Computed values

Formula	Space group	System	Method	Remark	Result
Ba$_{4}$Ti$_{3}$O$_{10}$	Fmm2	Ti self-interstitial	r²SCAN with HSE06 band edges	further charges may be stable	unpaired electrons (charge +4) 0.00; unpaired electrons (charge +3) 1
Bi$_{4}$SnS$_{7}$	P$\bar{3}$m1	vacancy on the Bi sublattice, Wyckoff position 2d (1/3, 2/3, 0.16)	r²SCAN+rVV10 with HSE06 band edges	further charges may be stable	unpaired electrons (charge +2) 1; unpaired electrons (charge +1) 0.00; unpaired electrons (charge -3) 0.00
tetragonal DyPS4	I4_1/acd	V_S, at (x, y, z) = (0.09, 0.11, 0.0), Wyckoff 32g	r²SCAN with HSE06 band edges	further charges may be stable	unpaired electrons (charge +2) 0.00; unpaired electrons (charge +1) 1; unpaired electrons (charge 0) 0.00
BaZn$_{2}$(PO$_{4}$)$_{2}$	P2$_{1}$/c	O self-interstitial	r²SCAN with HSE06 band edges	-	unpaired electrons (charge +1) 1; unpaired electrons (charge 0) 0.00; unpaired electrons (charge -1) 1; unpaired electrons (charge -2) 0.00
Zn3BeTe4	P-43m	F on Te's site	r²SCAN+rVV10 with HSE06 band edges	-	unpaired electrons (charge +1) 0.00; unpaired electrons (charge -1) 0.00; unpaired electrons (charge -2) 1; unpaired electrons (charge -3) 0.00
V$_{2}$WO$_{8}$	Cm	W-on-vanadium antisite, crystallographic site 2a located at 0.38, 0, 0.21	r²SCAN with HSE06 band edges	further charges may be stable	unpaired electrons (charge +1) 0.00; unpaired electrons (charge 0) 1
KMgP3O9	P-6c2	interstitial Mg	r²SCAN with HSE06 band edges	further charges may be stable	unpaired electrons (charge +2) 0.00; unpaired electrons (charge +1) 1
AgZn$_{3}$GaS$_{5}$	P1	Mg on the Ga site, crystallographic site 1a located at 0.01, 0.19, 0.6	r²SCAN with HSE06 band edges	further charges may be stable	unpaired electrons (charge 0) 1; unpaired electrons (charge -1) 0.00
Cd2SeS	P3m1	interstitial Se	r²SCAN+rVV10 with HSE06 band edges	-	unpaired electrons (charge +2) 0.00; unpaired electrons (charge +1) 1; unpaired electrons (charge 0) 0.00
Li3BS3	Pnma	S vacancy, site 4c at 0.3 0.25 0.16	r²SCAN with HSE06 band edges	-	unpaired electrons (charge +2) 0.00; unpaired electrons (charge +1) 1; unpaired electrons (charge 0) 0.00
Cd(HF)(AsF$_{6}$)$_{2}$	P2$_{1}$/c	vacancy on the F sublattice, Wyckoff position 4e at (0.35, 0.72, 0.16)	r²SCAN with HSE06 band edges	From another starting structure this defect rearranged the whole cell, so a lower form exists, its energies are upper limits, and its levels may be wrong	unpaired electrons (charge +1) 0.00; unpaired electrons (charge 0) 1; unpaired electrons (charge -1) 0.00
Zn2Sn2AsP3	C2	Ni on Sn's site	r²SCAN with HSE06 band edges	further charges may be stable	unpaired electrons (charge 0) 0.00; unpaired electrons (charge -1) 3; unpaired electrons (charge -2) 2
AgAuO$_{2}$	P2$_{1}$/c	vacancy on the O sublattice	r²SCAN with HSE06 band edges	-	unpaired electrons (charge 0) 0.00; unpaired electrons (charge -1) 1; unpaired electrons (charge -2) 0.00
strontium orthogermanate	Pna2$_{1}$	C on the O site, crystallographic site 4a located at 0.14, 0.33, 0.61	r²SCAN with HSE06 band edges	-	unpaired electrons (charge +4) 0.00; unpaired electrons (charge +3) 1; unpaired electrons (charge +2) 0.00; unpaired electrons (charge +1) 1; unpaired electrons (charge 0) 0.00; unpaired electrons (charge -1) 1
SrIn2S4	Fddd	interstitial S	r²SCAN+rVV10 with HSE06 band edges	-	unpaired electrons (charge +2) 0.00; unpaired electrons (charge +1) 1; unpaired electrons (charge 0) 0.00; unpaired electrons (charge -2) 0.00
Cs2CdSn3Se8	P212121	Cd on Cs's site, site 4a at 0.24 0.18 0.16	r²SCAN+rVV10 with HSE06 band edges	-	unpaired electrons (charge +1) 0.00; unpaired electrons (charge 0) 1; unpaired electrons (charge -1) 0.00
MgHgSi2P4	I-4	Co on Mg's site	r²SCAN with HSE06 band edges	-	unpaired electrons (charge +1) 2; unpaired electrons (charge 0) 3; unpaired electrons (charge -1) 2
AlSiO$_{3}$	P$\bar{3}$1m	F on the O site	r²SCAN with HSE06 band edges	-	unpaired electrons (charge +1) 0.00; unpaired electrons (charge 0) 1; unpaired electrons (charge -1) 0.00
KNaSmTaO$_{5}$	P4/nmm	Ba on the K site	r²SCAN with HSE06 band edges	further charges may be stable	unpaired electrons (charge +1) 0.00; unpaired electrons (charge 0) 1
cubic Sc2O3	Ia-3	interstitial Si	r²SCAN with HSE06 band edges	-	unpaired electrons (charge +4) 0.00; unpaired electrons (charge +2) 0.00; unpaired electrons (charge 0) 0.00; unpaired electrons (charge -1) 1; unpaired electrons (charge -2) 0.00
delafossite AgRhO$_{2}$	R$\bar{3}$m	Cd on the Ag site	r²SCAN with HSE06 band edges	further charges may be stable	unpaired electrons (charge +1) 0.00; unpaired electrons (charge 0) 1
C$_{16}$H$_{6}$O$_{8}$Pb$_{2}$	C2/m	vacancy on the H sublattice, Wyckoff 8j, x = 0.09, y = 0.38, z = 0.72	r²SCAN+rVV10 with HSE06 band edges	-	unpaired electrons (charge +1) 0.00; unpaired electrons (charge 0) 1; unpaired electrons (charge -1) 0.00
disilicon dinitride oxide	Cmc2$_{1}$	vacancy on the O sublattice	r²SCAN with HSE06 band edges	further charges may be stable	unpaired electrons (charge +2) 0.00; unpaired electrons (charge 0) 0.00; unpaired electrons (charge -1) 1; unpaired electrons (charge -2) 0.00
β-potassium bismuth sulfide	-	Bi-on-S antisite	r²SCAN+rVV10 with HSE06 band edges	further charges may be stable	unpaired electrons (charge +3) 0.00; unpaired electrons (charge 0) 1; unpaired electrons (charge -1) 0.00